DFT results

compound, space group, method, result
Mg8Sn8Sb15S, C2, HSEsol, cell volume V (64 atoms) 2124 Å³; volume per atom 33.18 Å³
AuHO, Aem2, r2SCAN+D3(BJ), cell volume V 148.2 Å³; number of atoms in the cell 12
scheelite-type potassium perruthenate, -, AM05, cell volume V 422.9 Å³; number of formula units Z 4
Bi6Sb4SeS, C2/m, PBEsol, cell volume V 707.0 Å³; number of formula units Z 2
defect chalcopyrite cadmium gallium telluride, -, PBE, cell volume V 472.5 Å³; number of atoms in the cell 14; volume per atom 33.75 Å³
Pt2ScTe6, P-3m1, rev-vdW-DF2, cell volume V 238.6 Å³; number of formula units Z 1; volume per atom 26.51 Å³
Se3MoO12, P4mm, PBEsol, cell volume V 227.3 Å³; number of formula units Z 1
Ba2CaMnSe4, P2_1/m, r2SCAN, cell volume V (Z = 2) 473.3 Å³
K3TaV2O9, P4/mmm, r2SCAN, cell volume V (15 atoms) 174.2 Å³
YAlO3 (yttrium orthoaluminate), R-3, PET-OMAD-S (machine-learned potential), "cell volume V (hexagonal axes, Z = 6) 335.9 Å³; volume per atom 11.20 Å³"
Hg2PBr, R-3m, r2SCAN, "cell volume V (hexagonal axes, Z = 3) 291.7 Å³; volume per atom 24.31 Å³"
TlSc3S5, Pnma, r2SCAN+rVV10, cell volume V 817.9 Å³; number of atoms in the cell 36; volume per atom 22.72 Å³
rhombohedral bismuth(III) telluride, R-3m, HSE06+D3, "cell volume V (hexagonal axes, 15 atoms) 485.9 Å³"
Be2Zn3S3Te2, R3m, r2SCAN+rVV10, "cell volume V (hexagonal axes, Z = 3) 621.3 Å³"
ZnO (zinc(II) oxide), I4/m, PBEsol, cell volume V 224.1 Å³; number of formula units Z 8; volume per atom 14.01 Å³
Ti3W2B4C3, P-6m2, r2SCAN, cell volume V 113.4 Å³; number of formula units Z 1
RbTlO2, R-3m, r2SCAN, "cell volume V (hexagonal axes, Z = 3) 201.7 Å³"
NaHTe, P2_1/m, PBEsol, cell volume V (6 atoms) 138.3 Å³
LaYSn2, P4/mmm, PET-OMat-S (machine-learned potential), cell volume V (4 atoms) 114.9 Å³
Li4NI, R-3m, r2SCAN, cell volume V (hexagonal axes) 279.2 Å³; number of atoms in the cell 18
TaNbCN, P3m1, PET-OMat-S (machine-learned potential), cell volume V (4 atoms) 45.33 Å³
PdHfS2, P2_1/m, r2SCAN, cell volume V 150.6 Å³; number of atoms in the cell 8
TaNi2, Fd-3m, HSE06, cell volume V (24 atoms) 302.3 Å³
Rb3La2YS6, C2/m, r2SCAN+rVV10, cell volume V (Z = 2) 701.3 Å³; volume per atom 29.22 Å³